Formula  Space group  Case  Functional  Result  experimental value
RbCeBeSe3  P21/m  -  r²SCAN+rVV10  Nv at 300 K 1.8e+21 per cm³; separation of the two highest valence bands in the VBM spin channel 0.00 eV; magnitude of the VBM offset between spin channels 1.54 eV  -
Ba2MgCuZn2  Ibam  -  DFT-r2SCAN  ωp 2.68 eV; Fermi velocity vF (rms) 3.40 ×10⁵ m/s; resistivity–mean free path product (ρλ) 25.2 ×10⁻¹⁶ Ω m²; minimum plasma energy ħω_p 2.14 eV; largest principal plasma frequency 3.11 eV; best-axis ρλ 19.5 ×10⁻¹⁶ Ω m²  -
CaCu6Si2  P4/mmm  neutral Si-on-Cu antisite (6-fold site), 36-atom cell, from the pure elements  DFT-PBEsol  defect formation energy -0.07 eV  -
silver vanadium trioxide  R-3  at 300 K  DFT-r2SCAN  3rd-order/2nd-order force ratio in percent for thermal displacements with classical statistics 16; 4ph percentage of the scattering rate of heat-carrying modes 14; tunnelling contribution as a percentage of thermal conductivity 24  -
Nb3Ge  P42/n  -  DFT-r2SCAN  density 8.34 g/cm³; formation energy ΔEcp relative to the most competing phases 7 meV per atom; cohesive energy (E_coh) 6.17 eV per atom; density of states at the Fermi level 0.60 per eV per atom  Nb3Ge (β-W type, Pm-3n): density = 8.47 g/cm³ (X-ray density)
Ti8V2Co  C2/m  -  DFT-r2SCAN  zz component of the V electric-field-gradient tensor in its principal axis system 1.39 ×10²¹ V/m²; electric field gradient asymmetry η at the vanadium nucleus 0.27; size of the V NMR quadrupolar coupling CQ 1.74 MHz; highest nuclear quadrupole resonance frequency of vanadium 0.370 MHz; zz component of the Co electric-field-gradient tensor in its principal axis system -1.33 ×10²¹ V/m²; electric field gradient asymmetry η at the cobalt nucleus 0.52  -
Y2IrZn  Amm2  -  DFT-r2SCAN  E_f -0.66 eV per atom  -
NbVO4  P21/c  -  r²SCAN+U  C44 105 GPa; C55 103 GPa; C66 141 GPa; C15 2.9 GPa; C25 -7.0 GPa; C35 2.9 GPa  -
BaNbO3  P63/mmc  (10-11) surface, ending in BaO over Nb, from the bulk band edges  DFT-r2SCAN  conduction band minimum below the vacuum level 2.15 eV  -
CuSbSe  Pmn21  -  DFT-PBEsol  average DOS within approximately ±0.2 eV of the Fermi level 0.334 states/eV per atom; GH 23.17 GPa; VRH Young's modulus 63.41 GPa; direction-averaged Drude plasma frequency 4.190 eV; ρ × λ (directional average) 18.68 10⁻¹⁶ Ω m²; Poisson's ratio (Hill) 0.368  -
holmium orthochromite  Pnma  -  r²SCAN+U  E_f -3.27 eV per atom  -
Sr2Ni3CuSn4  P-4m2  -  DFT-r2SCAN  CIE L* 75; CIE a* 3; CIELAB b* 8; CIELAB chroma 9  -